{"compound": "rhombohedral H1 I2 K1", "space_group": "R3̄m", "method": "BEEF-vdW", "unit cell volume (hexagonal axes, 12 atoms) [Å³]": 572.4}